First-principles data

- Th₃CeS₈ [I4/mmm]: r²SCAN ΔE_hull 15 meV atom⁻¹, cohesive energy per atom 6.03 eV/atom, density ρ 6.16 g/cm3, spin-orbit-corrected formation energy per atom -2.237 eV/atom
- KLiPbF4 [P21/m]: r²SCAN ΔE_hull 62 meV atom⁻¹, cohesive energy per atom 4.03 eV/atom, density ρ 4.85 g/cm3, spin-orbit-corrected formation energy per atom -2.730 eV/atom
- Ba₂PN₃ [Cmce]: r²SCAN ΔE_hull 41 meV atom⁻¹, cohesive energy per atom 4.71 eV/atom, density ρ 5.75 g/cm3
- ScAlPo3 [Ama2]: r2SCAN+rVV10 ΔE_hull 26 meV atom⁻¹, cohesive energy per atom 3.73 eV/atom, density ρ 6.51 g/cm3, spin-orbit-corrected formation energy per atom -0.552 eV/atom
- Co₃Tl₂F₈ [C2/m]: r2SCAN+U+rVV10 ΔE_hull 62 meV atom⁻¹, density ρ 5.84 g/cm3, spin-orbit-corrected formation energy per atom -2.141 eV/atom
- VP3O9 [Cc]: r2SCAN+U ΔE_hull 7 meV atom⁻¹, density ρ 2.95 g/cm3
- Cs2CrF6 [Fm-3m]: r2SCAN+U ΔE_hull 0.0 meV atom⁻¹, density ρ 3.99 g/cm3
- K5EuTaP4 [Cc]: r2SCAN+rVV10 ΔE_hull 0.0 meV atom⁻¹, cohesive energy per atom 3.45 eV/atom, density ρ 3.26 g/cm3, spin-orbit-corrected formation energy per atom -0.766 eV/atom
- Na3P3O9·6H2O [P-1]: r2SCAN+rVV10 ΔE_hull 27 meV atom⁻¹, cohesive energy per atom 4.26 eV/atom, density ρ 2.04 g/cm3; vs expt.: NaH2PO4H2O (orthorhombic, Pna21): density 2.04 g/cm³
- C₁₄H₁₆N₆NiO₄S₂ [P1̄]: r2SCAN+rVV10 ΔE_hull 182 meV atom⁻¹, cohesive energy per atom 4.84 eV/atom, density ρ 1.72 g/cm3
- MnTeS₂ [P2/m]: r2SCAN+rVV10 ΔE_hull 56 meV atom⁻¹, cohesive energy per atom 3.57 eV/atom, density ρ 4.39 g/cm3, spin-orbit-corrected formation energy per atom -0.546 eV/atom
- Nb₄U₄Cs₂O₂₃ [Cm]: r²SCAN ΔE_hull 0.0 meV atom⁻¹, cohesive energy per atom 6.53 eV/atom, density ρ 5.69 g/cm3, spin-orbit-corrected formation energy per atom -3.083 eV/atom
- CoYB₅O₁₀ [P2₁/c]: r2SCAN+U ΔE_hull 0.0 meV atom⁻¹, density ρ 3.96 g/cm3
- ThPdBaSe₃ [Cmcm]: r2SCAN+rVV10 ΔE_hull 1 meV atom⁻¹, cohesive energy per atom 5.38 eV/atom, density ρ 7.41 g/cm3, spin-orbit-corrected formation energy per atom -1.858 eV/atom
- AgY₂RbS₄ [Cmcm]: r2SCAN+rVV10 ΔE_hull 22 meV atom⁻¹, cohesive energy per atom 4.98 eV/atom, density ρ 4.27 g/cm3
- Mn₃Fe₂WP₆O₂₄ [P1]: r2SCAN+U ΔE_hull 86 meV atom⁻¹, density ρ 3.80 g/cm3
- C12H16Cl2CuN4O4 [P21/c]: r2SCAN+rVV10 ΔE_hull 174 meV atom⁻¹, cohesive energy per atom 4.68 eV/atom, density ρ 1.80 g/cm3
- NaSrTlSn [F-43m]: r²SCAN ΔE_hull 52 meV atom⁻¹, cohesive energy per atom 2.48 eV/atom, density ρ 5.94 g/cm3, spin-orbit-corrected formation energy per atom -0.439 eV/atom
- CuIn2AsTe2 [I-4m2]: r2SCAN+rVV10 ΔE_hull 2 meV atom⁻¹, cohesive energy per atom 3.25 eV/atom, density ρ 5.90 g/cm3, spin-orbit-corrected formation energy per atom -0.335 eV/atom
- CuS₂Br [P2₁/c]: r2SCAN+rVV10 ΔE_hull 0.0 meV atom⁻¹, cohesive energy per atom 3.19 eV/atom, density ρ 3.72 g/cm3
- CsCrH4 [C2/m]: r²SCAN ΔE_hull 32 meV atom⁻¹, cohesive energy per atom 2.38 eV/atom, density ρ 3.37 g/cm3
- TlPb2InCl8 [P2/m]: r2SCAN+rVV10 ΔE_hull 82 meV atom⁻¹, cohesive energy per atom 3.16 eV/atom, density ρ 4.63 g/cm3, spin-orbit-corrected formation energy per atom -1.284 eV/atom
- Er2HfS5 [Pnma]: r²SCAN (remark: 4f levels left out) ΔE_hull 25 meV atom⁻¹, density ρ 7.05 g/cm3, spin-orbit-corrected formation energy per atom -2.147 eV/atom
- InFeSr₂O₅ [Cmc2₁]: r2SCAN+U ΔE_hull 42 meV atom⁻¹, density ρ 5.72 g/cm3
- C₄H₈Cd₃N₆O₁₀S₂ [P2₁/c]: r2SCAN+rVV10 ΔE_hull 163 meV atom⁻¹, cohesive energy per atom 4.32 eV/atom, density ρ 3.11 g/cm3
- La₄C₇ [P2₁/c]: r²SCAN ΔE_hull 0.0 meV atom⁻¹, cohesive energy per atom 6.60 eV/atom, density ρ 5.49 g/cm3
- Se₂S [C2]: r2SCAN+rVV10 ΔE_hull 35 meV atom⁻¹, cohesive energy per atom 2.79 eV/atom, density ρ 4.04 g/cm3
- C₁₈H₃₆F₆N₄NiO₆S₄ [P1̄]: r2SCAN+rVV10 ΔE_hull 233 meV atom⁻¹, cohesive energy per atom 4.23 eV/atom, density ρ 1.77 g/cm3
- FeLi₂F₅ [C2/c]: r2SCAN+U ΔE_hull 8 meV atom⁻¹, density ρ 3.27 g/cm3
- C₁₇H₁₆ClNO [P2₁]: r2SCAN+rVV10 ΔE_hull 199 meV atom⁻¹, cohesive energy per atom 5.02 eV/atom, density ρ 1.37 g/cm3
- C₁₀H₁₆Ag₂I₄N₄ [P1̄]: r2SCAN+rVV10 ΔE_hull 193 meV atom⁻¹, cohesive energy per atom 4.19 eV/atom, density ρ 3.20 g/cm3, spin-orbit-corrected formation energy per atom -0.137 eV/atom
- Ba₆N₂Te₃ [R3̄c]: r2SCAN+rVV10 ΔE_hull 0.0 meV atom⁻¹, cohesive energy per atom 4.29 eV/atom, density ρ 5.52 g/cm3, spin-orbit-corrected formation energy per atom -1.515 eV/atom